Simulation summary

We ran r²SCAN+rVV10 with HSE06 band edges on a Te self-interstitial in NiAs-type magnesium telluride (space group P63/mmc) and found that its zero phonon line (electron capture at charge +2) is 1.12 eV, its relaxation energy (electron capture at charge +2) is 1.05 eV, its mean phonon energy (electron capture at charge +2) is 13 meV, its lower bound on the Huang Rhys factor (electron capture at charge +2) is 81.6 and its classical barrier to nonradiative capture (electron capture at charge +2) is 0.00 eV.
We ran r²SCAN with HSE06 band edges on Ba-site K in barium lanthanum palladium oxide BaLa2PdO5 (space group P4/mbm) (remark: further charges may be stable) and found that its zero phonon line (electron capture at charge 0) is 3.62 eV, its relaxation energy (electron capture at charge 0) is 0.71 eV, its mean phonon energy (electron capture at charge 0) is 66 meV, its lower bound on the Huang Rhys factor (electron capture at charge 0) is 10.9, its classical barrier to nonradiative capture (electron capture at charge 0) is 2.96 eV and its emission peak if radiative (electron capture at charge 0) is 2.91 eV.
We ran DD-RSH-CAM on the Mg interstitial in monoclinic hafnium oxide (remark: further charges may be stable) and found that its zero phonon line (hole capture at charge +1) is 5.82 eV, its relaxation energy (hole capture at charge +1) is 0.99 eV, its emission peak if radiative (hole capture at charge +1) is 4.83 eV and its emission width at 300 K (hole capture at charge +1) is 0.65 eV.
When a P self-interstitial in strontium scandium phosphide Sr3ScP3 (space group P21/c) is calculated with r²SCAN+rVV10 with HSE06 band edges (remark: further charges may be stable), the zero phonon line (electron capture at charge +3) is 1.93 eV, the relaxation energy (electron capture at charge +3) is 0.65 eV, the mean phonon energy (electron capture at charge +3) is 25 meV, the lower bound on the Huang Rhys factor (electron capture at charge +3) is 25.9, the classical barrier to nonradiative capture (electron capture at charge +3) is 0.63 eV and the emission peak if radiative (electron capture at charge +3) is 1.28 eV.
We ran r²SCAN with HSE06 band edges on S-site P in HfS2 (hafnium disulfide) (space group Fd-3m) (remark: further charges may be stable) and found that its zero phonon line (hole capture at charge -1) is 0.73 eV, its relaxation energy (hole capture at charge -1) is 0.36 eV, its mean phonon energy (hole capture at charge -1) is 19 meV, its lower bound on the Huang Rhys factor (hole capture at charge -1) is 18.6, its classical barrier to nonradiative capture (hole capture at charge -1) is 0.10 eV and its emission peak if radiative (hole capture at charge -1) is 0.37 eV.
We ran r²SCAN with HSE06 band edges on Si on Ga's site in KGaH4 (space group Pnma) and found that its zero phonon line (hole capture at charge -1) is 4.43 eV, its relaxation energy (hole capture at charge -1) is 2.32 eV, its emission peak if radiative (hole capture at charge -1) is 2.11 eV and its emission width at 300 K (hole capture at charge -1) is 0.86 eV.
When interstitial O in ZnInGaO4 (space group R3m) is calculated with HSE06, the zero phonon line (electron capture at charge +1) is 1.93 eV, the relaxation energy (electron capture at charge +1) is 1.41 eV, the mean phonon energy (electron capture at charge +1) is 99 meV, the lower bound on the Huang Rhys factor (electron capture at charge +1) is 14.3 and the classical barrier to nonradiative capture (electron capture at charge +1) is 0.05 eV.
When O-site F in lithium palladium oxide Li2PdO2 (space group Immm) is calculated with r²SCAN with HSE06 band edges, the zero phonon line (hole capture at charge 0) is 1.67 eV, the relaxation energy (hole capture at charge 0) is 0.69 eV, the mean phonon energy (hole capture at charge 0) is 49 meV, the lower bound on the Huang Rhys factor (hole capture at charge 0) is 14.2, the classical barrier to nonradiative capture (hole capture at charge 0) is 0.35 eV and the emission peak if radiative (hole capture at charge 0) is 0.99 eV.
We ran r²SCAN with HSE06 band edges on a missing O atom in ordered PbZr0.5Ti0.5O3 (space group P4mm) (Wyckoff 4d, x = 0.26, y = 0.26, z = 0.35) (remark: further charges may be stable) and found that its zero phonon line (hole capture at charge +1) is 2.92 eV, its relaxation energy (hole capture at charge +1) is 0.78 eV, its mean phonon energy (hole capture at charge +1) is 81 meV, its classical barrier to nonradiative capture (hole capture at charge +1) is 1.45 eV, its emission peak if radiative (hole capture at charge +1) is 2.14 eV and its emission width at 300 K (hole capture at charge +1) is 0.62 eV.
We ran r²SCAN with HSE06 band edges on a missing O atom in alpha-zinc metaphosphate (Wyckoff site 8f, x = 0.15, y = 0.49, z = 0.46) (remark: further charges may be stable) and found that its zero phonon line (hole capture at charge -1) is 5.49 eV, its relaxation energy (hole capture at charge -1) is 1.80 eV, its mean phonon energy (hole capture at charge -1) is 63 meV, its lower bound on the Huang Rhys factor (hole capture at charge -1) is 28.5, its classical barrier to nonradiative capture (hole capture at charge -1) is 1.89 eV and its emission peak if radiative (hole capture at charge -1) is 3.69 eV.
We ran r²SCAN with HSE06 band edges on an O self-interstitial in K2NiF4-type ZrBa2O4 (remark: further charges may be stable) and found that its zero phonon line (electron capture at charge -1) is 2.43 eV and its relaxation energy (electron capture at charge -1) is 2.01 eV.
We ran r²SCAN+rVV10 with HSE06 band edges on Ca-site Eu in barium calcium telluride Ba2CaTe3 (space group P-3m1) and found that its zero phonon line (electron capture at charge +1) is 1.62 eV, its relaxation energy (electron capture at charge +1) is 0.15 eV, its mean phonon energy (electron capture at charge +1) is 16 meV, its lower bound on the Huang Rhys factor (electron capture at charge +1) is 9.0, its classical barrier to nonradiative capture (electron capture at charge +1) is 3.66 eV and its emission peak if radiative (electron capture at charge +1) is 1.47 eV.
When Ba-site K in barite (barium sulfate) is calculated with r²SCAN with HSE06 band edges (remark: further charges may be stable), the zero phonon line (electron capture at charge 0) is 6.58 eV, the relaxation energy (electron capture at charge 0) is 1.39 eV, the mean phonon energy (electron capture at charge 0) is 75 meV, the classical barrier to nonradiative capture (electron capture at charge 0) is 4.87 eV, the emission peak if radiative (electron capture at charge 0) is 5.20 eV and the emission width at 300 K (electron capture at charge 0) is 0.80 eV.
When O-site Cl in SrWO4 (strontium tungstate) (space group P4/nbm) is calculated with r²SCAN with HSE06 band edges (remark: further charges may be stable), the zero phonon line (hole capture at charge 0) is 3.52 eV, the relaxation energy (hole capture at charge 0) is 0.78 eV, the mean phonon energy (hole capture at charge 0) is 71 meV, the lower bound on the Huang Rhys factor (hole capture at charge 0) is 10.9, the classical barrier to nonradiative capture (hole capture at charge 0) is 2.41 eV and the emission peak if radiative (hole capture at charge 0) is 2.74 eV.
When a missing O atom in perovskite GaYO3 (space group Pnma) (Wyckoff 8d, x = 0.2, y = 0.55, z = 0.7) is calculated with r²SCAN with HSE06 band edges (remark: further charges may be stable), the zero phonon line (hole capture at charge +1) is 3.43 eV, the relaxation energy (hole capture at charge +1) is 1.12 eV, the mean phonon energy (hole capture at charge +1) is 51 meV, the lower bound on the Huang Rhys factor (hole capture at charge +1) is 22.2, the classical barrier to nonradiative capture (hole capture at charge +1) is 1.19 eV and the emission peak if radiative (hole capture at charge +1) is 2.31 eV.
We ran r²SCAN with HSE06 band edges on a missing B atom in RbBS3 (space group P21/c) (remark: further charges may be stable) and found that its zero phonon line (electron capture at charge 0) is 2.44 eV, its relaxation energy (electron capture at charge 0) is 0.71 eV, its mean phonon energy (electron capture at charge 0) is 40 meV, its lower bound on the Huang Rhys factor (electron capture at charge 0) is 17.5, its classical barrier to nonradiative capture (electron capture at charge 0) is 1.06 eV and its emission peak if radiative (electron capture at charge 0) is 1.73 eV.
When N on O's site in Ba3Y2O6 (space group I4/mmm) (site 4e at 0 0 0.3) is calculated with r²SCAN with HSE06 band edges (remark: further charges may be stable), the zero phonon line (electron capture at charge 0) is 2.17 eV, the relaxation energy (electron capture at charge 0) is 0.98 eV, the mean phonon energy (electron capture at charge 0) is 36 meV, the lower bound on the Huang Rhys factor (electron capture at charge 0) is 27.4, the classical barrier to nonradiative capture (electron capture at charge 0) is 0.36 eV and the emission peak if radiative (electron capture at charge 0) is 1.19 eV.
When a missing S atom in Hf2TeS6 (space group C2/m) (4i site at (0.49, 0, 0.74)) is calculated with r²SCAN+rVV10 with HSE06 band edges, the zero phonon line (electron capture at charge +2) is 1.03 eV, the relaxation energy (electron capture at charge +2) is 0.77 eV, the mean phonon energy (electron capture at charge +2) is 26 meV, the lower bound on the Huang Rhys factor (electron capture at charge +2) is 29.3 and the classical barrier to nonradiative capture (electron capture at charge +2) is 0.02 eV.
When Li-site Zn in γ-lithium metaborate is calculated with r²SCAN with HSE06 band edges (remark: further charges may be stable), the zero phonon line (hole capture at charge -1) is 6.92 eV, the relaxation energy (hole capture at charge -1) is 1.61 eV, the mean phonon energy (hole capture at charge -1) is 80 meV, the lower bound on the Huang Rhys factor (hole capture at charge -1) is 20.2, the classical barrier to nonradiative capture (hole capture at charge -1) is 4.40 eV and the emission peak if radiative (hole capture at charge -1) is 5.32 eV.
When Li-site Mg in LiNbCl6 (lithium hexachloroniobate) (space group R-3) is calculated with r²SCAN+rVV10 with HSE06 band edges (remark: further charges may be stable; The perfect crystal gains by a distortion that a defect or a carrier set off in another calculation, so it is probably unstable at 0 K, and these numbers are for the undistorted form), the zero phonon line (hole capture at charge 0) is 2.62 eV, the relaxation energy (hole capture at charge 0) is 0.49 eV, the mean phonon energy (hole capture at charge 0) is 42 meV, the lower bound on the Huang Rhys factor (hole capture at charge 0) is 11.7, the classical barrier to nonradiative capture (hole capture at charge 0) is 2.34 eV and the emission peak if radiative (hole capture at charge 0) is 2.13 eV.
We ran r²SCAN+rVV10 with HSE06 band edges on In-site Fe in In2Se3 (indium(III) selenide) (space group Cc) (Wyckoff position 4a (0.03, 0.26, 0.5)) and found that its zero phonon line (hole capture at charge -1) is 1.08 eV, its relaxation energy (hole capture at charge -1) is 0.18 eV, its mean phonon energy (hole capture at charge -1) is 21 meV, its lower bound on the Huang Rhys factor (hole capture at charge -1) is 8.8, its classical barrier to nonradiative capture (hole capture at charge -1) is 1.13 eV and its emission peak if radiative (hole capture at charge -1) is 0.90 eV.
When a missing Mo atom in MoSeS (molybdenum sulfide selenide) (space group P-3m1) is calculated with r²SCAN+rVV10 with HSE06 band edges (remark: further charges may be stable), the zero phonon line (hole capture at charge -2) is 0.81 eV, the relaxation energy (hole capture at charge -2) is 0.10 eV, the mean phonon energy (hole capture at charge -2) is 17 meV, the lower bound on the Huang Rhys factor (hole capture at charge -2) is 5.8, the classical barrier to nonradiative capture (hole capture at charge -2) is 1.26 eV and the emission peak if radiative (hole capture at charge -2) is 0.71 eV.
We ran r²SCAN with HSE06 band edges on a missing O atom in PtCdGeO5 (space group C2/c) (Wyckoff site 8f, x = 0.11, y = 0.21, z = 0.62) (remark: further charges may be stable) and found that its zero phonon line (hole capture at charge -1) is 1.61 eV, its relaxation energy (hole capture at charge -1) is 0.43 eV, its mean phonon energy (hole capture at charge -1) is 47 meV, its lower bound on the Huang Rhys factor (hole capture at charge -1) is 9.2, its classical barrier to nonradiative capture (hole capture at charge -1) is 0.80 eV and its emission peak if radiative (hole capture at charge -1) is 1.17 eV.
When a Se self-interstitial in thallium hafnium selenide Tl2HfSe3 (space group P21/m) is calculated with r²SCAN+rVV10 with HSE06 band edges (remark: further charges may be stable), the zero phonon line (electron capture at charge -1) is 0.54 eV, the relaxation energy (electron capture at charge -1) is 0.53 eV, the mean phonon energy (electron capture at charge -1) is 15 meV, the lower bound on the Huang Rhys factor (electron capture at charge -1) is 36.1 and the classical barrier to nonradiative capture (electron capture at charge -1) is 0.00 eV.